Within DFT-r2SCAN, the Cd-Pt-Ag compound Cd$_2$PtAg (P4/mmm) is found to have a cell volume of 71.21 Å³ and a number of formula units Z of 1. Within DFT-PBEsol, Ba3In2As4 (C2/m) is found to have a unit cell volume of 542.8 Å³ and a number of atoms in the cell of 18. Within r²SCAN+rVV10, manganese telluride (MnTe$_2$) (P$\bar{3}$m1) is found to have a cell volume (3 atoms) of 79.14 Å³. Within DFT-r2SCAN, LaSnH (Cmcm) is found to have a volume of the conventional unit cell of 255.5 Å³ and a number of atoms in the cell of 12. Within DFT-r2SCAN, Y6Pd5Cu (Cmmm) is found to have a unit cell volume (24 atoms) of 511.9 Å³. the Cs-Ti-Bi compound CsTi$_3$Bi$_5$ (P6/mmm) was studied in DFT (LDA), where its unit cell volume equals 256.5 Å³, its number of formula units Z equals 1 and its volume per atom equals 28.50 Å³. Ag2HgI4 (I-4) was studied in r²SCAN+rVV10, where its conventional cell volume equals 508.6 Å³ and its number of atoms in the cell equals 14. the Fe-Ni compound Fe$_7$Ni (P4/mmm) was studied in DFT-PBE, where its conventional cell volume equals 92.50 Å³, its number of formula units Z equals 1 and its volume per atom equals 11.56 Å³. Within PET-OMat-S (machine-learned potential), stannite BeCu$_2$SnSe$_4$ is found to have a unit-cell volume (Z = 2) of 352.8 Å³. Within PET-OMAD-S (machine-learned potential), the Pt-Ag compound PtAg (P4/mmm) is found to have a volume of the unit cell (2 atoms) of 31.31 Å³ and a volume per atom of 15.65 Å³. Within DFT-r2SCAN, potassium molybdenum nitride (KMoN$_2$) (I$\bar{4}$2d) is found to have a unit-cell volume (Z = 4) of 286.9 Å³. Within MACE-MPA-0 (machine-learned potential), Pb1 S1 Se1 Zn1 (P3m1) is found to have a unit cell volume of 113.5 Å³ and a number of formula units Z of 1. tin mercury selenide (SnHgSe$_2$) (P$\bar{4}$m2) was studied in MS2, where its conventional cell volume (4 atoms) equals 132.9 Å³. Within SevenNet-0 (machine-learned potential), barium nickel germanide (BaNiGe) (Pnma) is found to have a volume of the conventional unit cell of 317.0 Å³ and a number of atoms in the cell of 12. B3 Ca5 F1 O9 (Cm) was studied in revPBE+D3, where its conventional cell volume equals 456.1 Å³, its number of atoms in the cell equals 36 and its volume per atom equals 12.67 Å³. Within DFT-PBE, Na2ZnSn2S6 (Fdd2) is found to have a conventional cell volume (Z = 8) of 2343 Å³.